DFT results

compound	space group	method	shear modulus μ [GPa]	E [GPa]
cubic Cr₄Mn₃CeO₁₂	Im3̄, #204	r²SCAN+U	115	293